Computed values

crystal, symmetry, case, theory, remark, result
"film of crystalline IrTa on a-Al2O3, with 2 interfacial O atoms per nm²", -, -, r²SCAN with HSE06 band edges, a learned potential made the glass; doubtful, p-type Schottky barrier height 4.029 eV
NbRh2Cu, P4/mmm, "(111) slab, terminated by NbRh2Cu over NbRh2Cu", r2SCAN meta-GGA, -, WF 5.01 eV
Na2IrTeO6, R3, -, r2SCAN meta-GGA, -, minimum tellurium–oxygen bond distance d_min 1.95 Å; minimum iridium–oxygen bond distance d_min 2.01 Å; minimum sodium–oxygen bond distance d_min 2.27 Å
Cs2BaSn2Te4, C2/m, -, HSE06 hybrid DFT, -, computed energy band gap 1.09 eV